Compound & Symmetry & Functional & Result \\
\hline
rhombohedral rhodium gallium germanide (Rh$_{4}$Ga$_{3}$Ge) & R3, #146 & MACE-MPA-0 (machine-learned potential) & volume of the conventional unit cell (hexagonal axes) 347.7 Å³; number of formula units Z 3 \\
monoclinic sodium bismuth oxide (NaBiO$_{2}$) & P2$_{1}$/c, #14 & r²SCAN & unit-cell volume (Z = 4) 309.8 Å³; volume per atom 19.36 Å³ \\
monoclinic B$_{4}$N$_{3}$P & C2/m, #12 & rVV10 & cell volume V (Z = 4) 356.0 Å³; volume per atom 11.13 Å³ \\
TiMnSb & P4/nmm & r²SCAN & unit cell volume (Z = 2) 110.8 Å³ \\
orthorhombic HfRhAl intermetallic & Pnma, #62 & r²SCAN & unit cell volume 202.1 Å³; number of formula units Z 4 \\
hexagonal tungsten molybdenum selenide (WMoSe$_{4}$) & P$\bar{6}$m2, #187 & PBE+D3(BJ) & volume of the conventional unit cell (6 atoms) 118.8 Å³ \\
monoclinic calcium indium germanide (CaIn$_{3}$Ge$_{4}$) & Pc, #7 & r²SCAN & conventional cell volume (Z = 10) 1981 Å³ \\
Mg2GeP2Se & I-4m2 & r2SCAN+rVV10 & conventional cell volume 277.0 Å³; number of formula units Z 2 \\
Sn2C5Si & R3m & SCAN & volume of the conventional unit cell (hexagonal axes, 24 atoms) 299.3 Å³ \\
tetragonal barium scandium niobium oxide (Ba$_{2}$ScNbO$_{6}$) & P4/mmm, #123 & GGA-PBEsol & unit cell volume 137.9 Å³; number of atoms in the cell 10 \\
monoclinic lutetium aluminum tantalum oxide (LuAlTa$_{2}$O$_{8}$) & P2, #3 & SevenNet-l3i5 (machine-learned potential) & cell volume V (Z = 1) 138.6 Å³ \\
rhombohedral Ge$_{4}$As$_{3}$ & R$\bar{3}$m, #166 & optB86b-vdW & cell volume V (hexagonal axes) 426.9 Å³; number of atoms in the cell 21 \\
Lu2SiSe & P4/mmm & DFT-LDA & volume of the unit cell 84.30 Å³; number of formula units Z 1; volume per atom 21.07 Å³ \\
orthorhombic barium strontium lead oxide (BaSrPb$_{2}$O$_{6}$) & Imm2, #44 & LAK & unit cell volume (20 atoms) 317.3 Å³ \\
Zr2Au2C & R-3m & GGA-PBEsol & conventional cell volume (hexagonal axes, Z = 3) 253.5 Å³; volume per atom 16.90 Å³ \\
tetragonal lithium calcium magnesium fluoride (Li$_{2}$CaMgF$_{6}$) & I4$_{1}$/acd, #142 & r²SCAN & unit cell volume (160 atoms) 1810 Å³; volume per atom 11.31 Å³ \\
triclinic magnesium cadmium zinc selenide (MgCd$_{2}$ZnSe$_{4}$) & P1, #1 & HSE & volume of the conventional unit cell (16 atoms) 428.2 Å³ \\
hexagonal calcium oxide (CaO) & P6$_{3}$mc, #186 & rigid-ion Morse (force field) & volume of the unit cell (8 atoms) 148.2 Å³ \\
tetragonal strontium calcium hafnium nitride (SrCaHf$_{2}$N$_{4}$) & P4mm, #99 & r²SCAN & unit cell volume 129.5 Å³; number of atoms in the cell 8; volume per atom 16.19 Å³ \\
Cd3ZnTe4 & I-42m & vdW-DF-cx & unit cell volume 534.2 Å³; number of formula units Z 2 \\
Cu2CdSiSe2Te2 & P1 & HSE & unit cell volume (Z = 1) 203.0 Å³; volume per atom 25.38 Å³ \\
triclinic KC$_{4}$N$_{3}$ & P$\bar{1}$, #2 & r²SCAN & cell volume V (Z = 2) 286.0 Å³ \\
weberite-type AlZnAg$_{2}$F$_{7}$ & - & r²SCAN & unit cell volume (44 atoms) 555.3 Å³ \\
stannite SnCu$_{2}$BeS$_{4}$ & - & B3LYP & cell volume 312.6 Å³; number of formula units Z 2; volume per atom 19.54 Å³ \\